Na2GeS3 (P21/c), holes by r2SCAN with spin–orbit coupling → Seebeck coefficient at 300 K (doping 1e+18 per cm³) 521 μV/K, Seebeck coefficient at 300 K (doping 1e+19 per cm³) 325 μV/K, Seebeck coefficient at 300 K (doping 1e+20 per cm³) 146 μV/K, Seebeck coefficient at 300 K (doping 1e+21 per cm³) 54 μV/K
BeGeSb2 (No. 122), electrons in the conduction band by r2SCAN with spin–orbit coupling (remark: The undoped crystal's own electrons and holes change the coefficient by 10 μV/K or more up to 10¹⁹ per cm³ at 300 K, up to 10¹⁹ at 600 K and up to 10²⁰ at 900 K, and the second set's often at heavier doping and lower temperature too. Those values, of which some even have their sign reversed, hang on the gap, and on giving electrons and holes the same relaxation time. r2SCAN usually makes a gap too narrow. HSE06 gives these bands a gap of 0.36 eV) → Seebeck coefficient at 300 K (doping 1e+18 per cm³) -6 μV/K, Seebeck coefficient at 300 K (doping 1e+19 per cm³) -142 μV/K, Seebeck coefficient at 300 K (doping 1e+20 per cm³) -71 μV/K, Seebeck coefficient at 300 K (doping 1e+21 per cm³) -36 μV/K
CaZn2N2 (No. 164), electrons in the conduction band by HSE06 with spin–orbit coupling → Seebeck coefficient at 300 K (doping 1e+18 per cm³) -278 μV/K, Seebeck coefficient at 300 K (doping 1e+19 per cm³) -110 μV/K, Seebeck coefficient at 300 K (doping 1e+20 per cm³) -30 μV/K
IrP3O9 (No. 2), hole carriers by r2SCAN with spin–orbit coupling (remark: The holes are so heavy that they may hop rather than move in bands, which the calculation assumes) → Seebeck coefficient at 300 K (doping 1e+18 per cm³) 732 μV/K, Seebeck coefficient at 300 K (doping 1e+19 per cm³) 534 μV/K, Seebeck coefficient at 300 K (doping 1e+20 per cm³) 335 μV/K, Seebeck coefficient at 300 K (doping 1e+21 per cm³) 134 μV/K
SiO2 (P6322), holes by HSE06 with spin–orbit coupling → Seebeck coefficient at 300 K (doping 1e+18 per cm³) 692 μV/K, Seebeck coefficient at 300 K (doping 1e+19 per cm³) 494 μV/K, Seebeck coefficient at 300 K (doping 1e+20 per cm³) 304 μV/K, Seebeck coefficient at 300 K (doping 1e+21 per cm³) 147 μV/K
Al4GeS7 (No. 31), electrons in the conduction band by HSE06 with spin–orbit coupling → Seebeck coefficient at 300 K (doping 1e+18 per cm³) -552 μV/K, Seebeck coefficient at 300 K (doping 1e+19 per cm³) -357 μV/K, Seebeck coefficient at 300 K (doping 1e+20 per cm³) -179 μV/K, Seebeck coefficient at 300 K (doping 1e+21 per cm³) -67 μV/K
monocalcium aluminate (No. 11), hole carriers by HSE06 with spin–orbit coupling → Seebeck coefficient at 300 K (doping 1e+18 per cm³) 590 μV/K, Seebeck coefficient at 300 K (doping 1e+19 per cm³) 392 μV/K, Seebeck coefficient at 300 K (doping 1e+20 per cm³) 194 μV/K, Seebeck coefficient at 300 K (doping 1e+21 per cm³) 45 μV/K
diindium tritelluride (No. 9), hole carriers by HSE06 with spin–orbit coupling → Seebeck coefficient at 300 K (doping 1e+18 per cm³) 387 μV/K, Seebeck coefficient at 300 K (doping 1e+19 per cm³) 204 μV/K, Seebeck coefficient at 300 K (doping 1e+20 per cm³) 82 μV/K, Seebeck coefficient at 300 K (doping 1e+21 per cm³) 35 μV/K
STO (No. 167), hole carriers by r2SCAN with spin–orbit coupling → Seebeck coefficient at 300 K (doping 1e+18 per cm³) 749 μV/K, Seebeck coefficient at 300 K (doping 1e+19 per cm³) 551 μV/K, Seebeck coefficient at 300 K (doping 1e+20 per cm³) 353 μV/K, Seebeck coefficient at 300 K (doping 1e+21 per cm³) 164 μV/K
YSbSe3 (P21/m), electrons by HSE06 with spin–orbit coupling → Seebeck coefficient at 300 K (doping 1e+18 per cm³) -480 μV/K, Seebeck coefficient at 300 K (doping 1e+19 per cm³) -284 μV/K, Seebeck coefficient at 300 K (doping 1e+20 per cm³) -104 μV/K, Seebeck coefficient at 300 K (doping 1e+21 per cm³) -21 μV/K
SrV2O6 (Pnma), electrons by r2SCAN with spin–orbit coupling (remark: The electrons are so heavy that they may hop rather than move in bands, which the calculation assumes) → Seebeck coefficient at 300 K (doping 1e+18 per cm³) -824 μV/K, Seebeck coefficient at 300 K (doping 1e+19 per cm³) -625 μV/K, Seebeck coefficient at 300 K (doping 1e+20 per cm³) -428 μV/K, Seebeck coefficient at 300 K (doping 1e+21 per cm³) -233 μV/K
GaAlP2S8 (P222), electrons by HSE06 with spin–orbit coupling → Seebeck coefficient at 300 K (doping 1e+18 per cm³) -690 μV/K, Seebeck coefficient at 300 K (doping 1e+19 per cm³) -492 μV/K, Seebeck coefficient at 300 K (doping 1e+20 per cm³) -294 μV/K, Seebeck coefficient at 300 K (doping 1e+21 per cm³) -103 μV/K
K2PbP4O12 (No. 82), electrons in the conduction band by HSE06 with spin–orbit coupling → Seebeck coefficient at 300 K (doping 1e+18 per cm³) -602 μV/K, Seebeck coefficient at 300 K (doping 1e+19 per cm³) -404 μV/K, Seebeck coefficient at 300 K (doping 1e+20 per cm³) -212 μV/K, Seebeck coefficient at 300 K (doping 1e+21 per cm³) -58 μV/K
LaMgCuP2 (No. 156), electrons in the conduction band by HSE06 with spin–orbit coupling → Seebeck coefficient at 300 K (doping 1e+18 per cm³) -542 μV/K, Seebeck coefficient at 300 K (doping 1e+19 per cm³) -346 μV/K, Seebeck coefficient at 300 K (doping 1e+20 per cm³) -163 μV/K, Seebeck coefficient at 300 K (doping 1e+21 per cm³) -63 μV/K
Bi(SO3)F (P21/m), holes by r2SCAN with spin–orbit coupling → Seebeck coefficient at 300 K (doping 1e+18 per cm³) 677 μV/K, Seebeck coefficient at 300 K (doping 1e+19 per cm³) 479 μV/K, Seebeck coefficient at 300 K (doping 1e+20 per cm³) 282 μV/K, Seebeck coefficient at 300 K (doping 1e+21 per cm³) 100 μV/K
Rb2Pb(SeO4)2 (No. 166), hole carriers by HSE06 with spin–orbit coupling → Seebeck coefficient at 300 K (doping 1e+18 per cm³) 717 μV/K, Seebeck coefficient at 300 K (doping 1e+19 per cm³) 519 μV/K, Seebeck coefficient at 300 K (doping 1e+20 per cm³) 321 μV/K, Seebeck coefficient at 300 K (doping 1e+21 per cm³) 128 μV/K
SrRh2B2 (Fddd), holes by r2SCAN with spin–orbit coupling (remark: The undoped crystal's own electrons and holes change the coefficient by 10 μV/K or more up to 10²¹ per cm³ at 300 K, up to 10²¹ at 600 K and up to 10²¹ at 900 K, and the second set's often at heavier doping and lower temperature too. Those values hang on the overlap, and on giving electrons and holes the same relaxation time. r2SCAN can close a real gap. HSE06 gives these bands no gap) → Seebeck coefficient at 300 K (doping 1e+18 per cm³) 13 μV/K, Seebeck coefficient at 300 K (doping 1e+19 per cm³) 13 μV/K, Seebeck coefficient at 300 K (doping 1e+20 per cm³) 13 μV/K, Seebeck coefficient at 300 K (doping 1e+21 per cm³) 17 μV/K
Ba3CaSe4 (No. 65), hole carriers by r2SCAN with spin–orbit coupling → Seebeck coefficient at 300 K (doping 1e+18 per cm³) 525 μV/K, Seebeck coefficient at 300 K (doping 1e+19 per cm³) 329 μV/K, Seebeck coefficient at 300 K (doping 1e+20 per cm³) 153 μV/K, Seebeck coefficient at 300 K (doping 1e+21 per cm³) 65 μV/K
CaCuAsO4 (Imma), holes by r2SCAN with spin–orbit coupling → Seebeck coefficient at 300 K (doping 1e+18 per cm³) 583 μV/K, Seebeck coefficient at 300 K (doping 1e+19 per cm³) 386 μV/K, Seebeck coefficient at 300 K (doping 1e+20 per cm³) 200 μV/K, Seebeck coefficient at 300 K (doping 1e+21 per cm³) 70 μV/K
Ba3Si6O9N4 (No. 143), electrons in the conduction band by r2SCAN with spin–orbit coupling → Seebeck coefficient at 300 K (doping 1e+18 per cm³) -390 μV/K, Seebeck coefficient at 300 K (doping 1e+19 per cm³) -200 μV/K, Seebeck coefficient at 300 K (doping 1e+20 per cm³) -63 μV/K
iridium triantimonide (No. 204), electrons in the conduction band by HSE06 with spin–orbit coupling → Seebeck coefficient at 300 K (doping 1e+18 per cm³) -352 μV/K, Seebeck coefficient at 300 K (doping 1e+19 per cm³) -175 μV/K, Seebeck coefficient at 300 K (doping 1e+20 per cm³) -106 μV/K, Seebeck coefficient at 300 K (doping 1e+21 per cm³) -83 μV/K
Ni2In-type calcium hydride (No. 194), hole carriers by HSE06 with spin–orbit coupling → Seebeck coefficient at 300 K (doping 1e+18 per cm³) 394 μV/K, Seebeck coefficient at 300 K (doping 1e+19 per cm³) 202 μV/K, Seebeck coefficient at 300 K (doping 1e+20 per cm³) 57 μV/K
CaLaAl3O7 (No. 4), hole carriers by r2SCAN with spin–orbit coupling (remark: The holes are so heavy that they may hop rather than move in bands, which the calculation assumes) → Seebeck coefficient at 300 K (doping 1e+18 per cm³) 716 μV/K, Seebeck coefficient at 300 K (doping 1e+19 per cm³) 518 μV/K, Seebeck coefficient at 300 K (doping 1e+20 per cm³) 321 μV/K, Seebeck coefficient at 300 K (doping 1e+21 per cm³) 138 μV/K
Na2BaSi2O6 (No. 4), electrons in the conduction band by HSE06 with spin–orbit coupling → Seebeck coefficient at 300 K (doping 1e+18 per cm³) -392 μV/K, Seebeck coefficient at 300 K (doping 1e+19 per cm³) -203 μV/K, Seebeck coefficient at 300 K (doping 1e+20 per cm³) -63 μV/K